Simulation summary

1. trigonal Li2ZrF6: DFT-LDA computed band gap 6.71 eV
2. Ce2VWN6 in P21/c, No. 14: HSE06 hybrid DFT computed band gap 0.00 eV
3. SrO in Pm-3m, at 10 GPa: r2SCANh computed band gap 4.09 eV; vs measured: SrO (phase not stated) at ambient pressure: band gap 5.7 eV (indirect, approximate)
4. BaIrSiO6 in P312, No. 149: HSE06 hybrid DFT (remark: doubtful) computed band gap 0.95 eV
5. Cu4SnGeS6 in P1, No. 1, superlattice with a 1 + 1 repeat: HSE06 hybrid DFT computed band gap 0.88 eV
6. Y2NiRh in Amm2, No. 38: r2SCAN meta-GGA computed band gap 0.00 eV
7. Ba2SrCaS4 in P2/m, No. 10, uniaxial ε_[100] = +2.25%, ε⊥ = 0: TPSS computed band gap 2.30 eV
8. Pt2Au(110) slab in I4/mmm, No. 139, 9.9 Å slab: HSE06 hybrid DFT computed band gap 0.00 eV
9. CuSe in P63mc, No. 186: HSE06 hybrid DFT computed band gap 0.00 eV
10. TlIrOCl4 in C2/m, No. 12: HSE06 hybrid DFT computed band gap 0.00 eV
11. NpGe2F8 in C2/m, No. 12: HSE06 hybrid DFT computed band gap 2.98 eV
12. RbCaAs in P4/nmm: HSE06 hybrid DFT computed band gap 2.11 eV
13. Sr5Cr3O12F in P21, No. 4: r2SCAN+U computed band gap 0.54 eV
14. VPO4 in P63mc, No. 186: HSE06 hybrid DFT computed band gap 3.66 eV
15. Cs2BeF4 in Pnma, No. 62: r2SCAN meta-GGA computed band gap 7.86 eV
16. Pt4SeS3 in P2, No. 3: r2SCAN meta-GGA computed band gap 0.41 eV
17. KHBr2 in P63/mmc, (11-20) surface, 5.1 Å film: HSEsol computed band gap 5.91 eV
18. NH4CH2NS2 in Cc, No. 9: HSE06 hybrid DFT computed band gap 3.73 eV
19. Zr6In2N in P4/mmm, No. 123: HSE06 hybrid DFT computed band gap 0.00 eV
20. SnSi5 in Imm2: HSE06 hybrid DFT computed band gap 0.88 eV
21. BiCuO2 in R-3m, No. 166: HSE06 hybrid DFT computed band gap 1.66 eV
22. MnZrO3 in P63cm, No. 185: r2SCAN+U computed band gap 2.50 eV
23. BiSnPS6 in R3, +3% biaxial strain in the (0001) plane: r2SCAN+D3(BJ) computed band gap 0.69 eV
24. SnTe0.519Se1.481 in P-3m1, No. 164, random solid solution: HSE06 hybrid DFT computed band gap 0.73 eV